Zn₄P₆N₁₂Te in I4̄3m, #217 (at a temperature of 300 K) was studied in r2SCAN, where its phonon thermal conductivity of the isotopically pure crystal equals 20 W/m·K, its ρc_v equals 2.02 MJ/(m³ K), its heat-capacity-weighted phonon–phonon linewidth in per cent of frequency equals 0.67 and its 100 × F_cubic/F_harmonic at classical thermal displacements equals 12.